Simulation summary

AlAgSiO₄ (No. 161)
functional: r2SCAN
E above hull: 68 meV/atom
cohesive energy of the solid: 5.69 eV/atom
D_calc: 2.97 g/cm^3

strontium copper zinc fluoride SrCuZnF₆ (No. 5)
functional: r2SCAN
E above hull: 33 meV/atom
cohesive energy of the solid: 4.25 eV/atom
D_calc: 4.46 g/cm^3

LiCu(SO4)(OH) (P21/m)
functional: r2SCAN+U
E above hull: 9 meV/atom
D_calc: 3.05 g/cm^3

silver copper iron oxide Ag₂CuFeO₄ (No. 10)
functional: r2SCAN+U
E above hull: 8 meV/atom
D_calc: 6.86 g/cm^3

calcium cobalt fluoride CaCoF₄ (No. 88)
functional: r2SCAN+U
E above hull: 25 meV/atom
D_calc: 3.87 g/cm^3

CrCsP₂Se₂S₅ (No. 5)
functional: r2SCAN+rVV10
E above hull: 3 meV/atom
cohesive energy of the solid: 3.63 eV/atom
D_calc: 3.30 g/cm^3

C6H24F2N12O10P2 (P1)
functional: r2SCAN+rVV10
E above hull: 30 meV/atom
cohesive energy of the solid: 4.38 eV/atom
D_calc: 1.77 g/cm^3

Zn₃Mn₃As₄O₁₆ (No. 14)
functional: r2SCAN+U
E above hull: 37 meV/atom
D_calc: 4.56 g/cm^3

NO₂IrF₆ (No. 65)
functional: r2SCAN+rVV10
E above hull: 0.0 meV/atom
cohesive energy of the solid: 3.61 eV/atom
D_calc: 4.70 g/cm^3
ΔE_f with SOC: -1.296 eV/atom

rubidium cadmium uranium oxide Rb₄CdU₃O₁₂ (No. 229)
functional: r2SCAN
E above hull: 0.0 meV/atom
cohesive energy of the solid: 5.55 eV/atom
D_calc: 7.00 g/cm^3
ΔE_f with SOC: -2.853 eV/atom

C₁₅H₁₀Br₂N₂O₂ (No. 2)
functional: r2SCAN+rVV10
E above hull: 321 meV/atom
cohesive energy of the solid: 5.15 eV/atom
D_calc: 1.96 g/cm^3

KBaUO4 (I4mm)
functional: r2SCAN+U
E above hull: 0.0 meV/atom
D_calc: 6.20 g/cm^3